Within r2SCAN+SOC, orthorhombic BaSrPdF6 (space group No. 41) is found to have a valence spin splitting of 0.00 meV and a conduction spin splitting of 1 meV.
tetragonal FrNa2NbS4 (space group No. 121) was studied in r2SCAN+SOC, where its valence spin splitting equals 3 meV, its valence spin splitting coefficient α equals 0.08 eV Å and its conduction spin splitting equals 0.00 meV.
Within r2SCAN+SOC, Cs3TlCe2S6 (space group C2/m) is found to have a valence spin splitting of 0.00 meV, a valence spin splitting coefficient α of 0.00 eV Å, a conduction spin splitting of 0.00 meV and a conduction spin splitting coefficient α of 0.00 eV Å.
IrSbSe4 (space group C2/m) was studied in r2SCAN+SOC, where its valence spin splitting equals 0.00 meV, its valence spin splitting coefficient α equals 0.00 eV Å, its conduction spin splitting equals 0.00 meV and its conduction spin splitting coefficient α equals 0.00 eV Å.
Within r2SCAN+SOC, trigonal Li2CoAgH6 (space group No. 164) is found to have a valence spin splitting of 0.00 meV, a valence spin splitting coefficient α of 0.00 eV Å, a conduction spin splitting of 0.00 meV and a conduction spin splitting coefficient α of 0.00 eV Å.
orthorhombic Na2ReH9 (space group No. 62) was studied in r2SCAN+SOC, where its valence spin splitting equals 0.00 meV, its valence spin splitting coefficient α equals 0.00 eV Å, its conduction spin splitting equals 0.00 meV and its conduction spin splitting coefficient α equals 0.00 eV Å.
monoclinic CaAl2TeO6 (space group No. 15) was studied in r2SCAN+SOC, where its valence spin splitting equals 0.00 meV, its valence spin splitting coefficient α equals 0.00 eV Å, its conduction spin splitting equals 0.00 meV and its conduction spin splitting coefficient α equals 0.00 eV Å.
monoclinic Rb2UO2S2 (space group No. 12) was studied in r2SCAN+SOC, where its valence spin splitting equals 0.00 meV, its valence spin splitting coefficient α equals 0.00 eV Å, its conduction spin splitting equals 0.00 meV and its conduction spin splitting coefficient α equals 0.00 eV Å.
CsNaSnBr6 (space group P312) was studied in r2SCAN+SOC, where its valence spin splitting equals 4 meV and its conduction spin splitting equals 0.00 meV.
tetragonal MgCuAs (space group No. 129) was studied in r2SCAN+SOC, where its valence spin splitting equals 0.00 meV, its valence spin splitting coefficient α equals 0.00 eV Å, its conduction spin splitting equals 0.00 meV and its conduction spin splitting coefficient α equals 0.00 eV Å.
monoclinic KBBr3 (space group No. 14) was studied in r2SCAN+SOC, where its valence spin splitting equals 0.00 meV, its valence spin splitting coefficient α equals 0.00 eV Å, its conduction spin splitting equals 0.00 meV and its conduction spin splitting coefficient α equals 0.00 eV Å.
Within r2SCAN+SOC, tetragonal Li2HgZrF8 (space group No. 82) is found to have a valence spin splitting of 76 meV and a conduction spin splitting of 0.00 meV.
orthorhombic ordered ZrI0.5Br2.5 (space group No. 38) was studied in r2SCAN+SOC, where its valence spin splitting equals 0.00 meV, its valence spin splitting coefficient α equals 0.07 eV Å and its conduction spin splitting equals 0.00 meV.
hexagonal NaLiCO3 (lithium sodium carbonate) (space group No. 189) was studied in r2SCAN+SOC, where its valence spin splitting equals 0.00 meV and its conduction spin splitting equals 0.00 meV.
monoclinic RbK2TlCl4 (space group No. 10) was studied in r2SCAN+SOC, where its valence spin splitting equals 0.00 meV, its valence spin splitting coefficient α equals 0.00 eV Å, its conduction spin splitting equals 0.00 meV and its conduction spin splitting coefficient α equals 0.00 eV Å.
Within r2SCAN+SOC, hexagonal KBaAs (space group No. 194) is found to have a valence spin splitting of 0.00 meV, a valence spin splitting coefficient α of 0.00 eV Å, a conduction spin splitting of 0.00 meV and a conduction spin splitting coefficient α of 0.00 eV Å.
monoclinic CsCu2AtCl2 (space group No. 11) was studied in r2SCAN+SOC, where its valence spin splitting equals 0.00 meV, its valence spin splitting coefficient α equals 0.00 eV Å, its conduction spin splitting equals 0.00 meV and its conduction spin splitting coefficient α equals 0.00 eV Å.
monoclinic PtP2Br8 (space group No. 12) was studied in r2SCAN+SOC, where its valence spin splitting equals 0.00 meV, its valence spin splitting coefficient α equals 0.00 eV Å, its conduction spin splitting equals 0.00 meV and its conduction spin splitting coefficient α equals 0.00 eV Å.
PbBi2CdO6 (space group R3) was studied in r2SCAN+SOC, where its valence spin splitting equals 15 meV and its conduction spin splitting equals 86 meV.
monoclinic ordered InSb0.5P0.5 (space group No. 8) was studied in r2SCAN+SOC, where its valence spin splitting equals 0.00 meV, its valence spin splitting coefficient α equals 0.62 eV Å, its conduction spin splitting equals 0.00 meV and its conduction spin splitting coefficient α equals 0.78 eV Å.
Within r2SCAN+SOC, C18H20Cd2N10O12 (space group P-1) is found to have a valence spin splitting of 0.00 meV, a valence spin splitting coefficient α of 0.00 eV Å, a conduction spin splitting of 0.00 meV and a conduction spin splitting coefficient α of 0.00 eV Å.
CsYP2Se5S2 (space group C2) was studied in r2SCAN+SOC, where its valence spin splitting equals 7 meV, its valence spin splitting coefficient α equals 0.12 eV Å, its conduction spin splitting equals 7 meV and its conduction spin splitting coefficient α equals 0.32 eV Å.
monoclinic Cs2UO2Cl4 (dicesium uranyl tetrachloride) (space group No. 12) was studied in r2SCAN+SOC, where its valence spin splitting equals 0.00 meV, its valence spin splitting coefficient α equals 0.00 eV Å, its conduction spin splitting equals 0.00 meV and its conduction spin splitting coefficient α equals 0.00 eV Å.
Within r2SCAN+SOC, tetragonal Nb2Ir2GaSb (space group No. 122) is found to have a valence spin splitting of 0.00 meV, a valence spin splitting coefficient α of 0.08 eV Å and a conduction spin splitting of 0.00 meV.
rhombohedral BaPtF6 (barium hexafluoroplatinate(IV)) (space group No. 148) was studied in r2SCAN+SOC, where its valence spin splitting equals 0.00 meV, its valence spin splitting coefficient α equals 0.00 eV Å, its conduction spin splitting equals 0.00 meV and its conduction spin splitting coefficient α equals 0.00 eV Å.
triclinic C6H16Cl2P2Sn (space group No. 2) was studied in r2SCAN+SOC, where its valence spin splitting equals 0.00 meV, its valence spin splitting coefficient α equals 0.00 eV Å, its conduction spin splitting equals 0.00 meV and its conduction spin splitting coefficient α equals 0.00 eV Å.
rhombohedral ordered Cs0.625Rb0.375Cl (space group No. 166) was studied in r2SCAN+SOC, where its valence spin splitting equals 0.00 meV, its valence spin splitting coefficient α equals 0.00 eV Å, its conduction spin splitting equals 0.00 meV and its conduction spin splitting coefficient α equals 0.00 eV Å.
Within r2SCAN+SOC, orthorhombic CsMoO2(PO4) (space group No. 70) is found to have a valence spin splitting of 0.00 meV, a valence spin splitting coefficient α of 0.00 eV Å, a conduction spin splitting of 0.00 meV and a conduction spin splitting coefficient α of 0.00 eV Å.
Within r2SCAN+SOC, tetragonal YVO4 (yttrium orthovanadate) (space group No. 125) is found to have a valence spin splitting of 0.00 meV, a valence spin splitting coefficient α of 0.00 eV Å, a conduction spin splitting of 0.00 meV and a conduction spin splitting coefficient α of 0.00 eV Å.
Within r2SCAN+SOC, trigonal K3NaCu2H6 (space group No. 164) is found to have a valence spin splitting of 0.00 meV, a valence spin splitting coefficient α of 0.00 eV Å, a conduction spin splitting of 0.00 meV and a conduction spin splitting coefficient α of 0.00 eV Å.
monoclinic C14H12BF2NO2 (space group No. 9) was studied in r2SCAN+SOC, where its valence spin splitting equals 0.00 meV and its conduction spin splitting equals 0.00 meV.
Within r2SCAN+SOC, C13H14AgClN2O4S2 (space group P-1) is found to have a valence spin splitting of 0.00 meV, a valence spin splitting coefficient α of 0.00 eV Å, a conduction spin splitting of 0.00 meV and a conduction spin splitting coefficient α of 0.00 eV Å.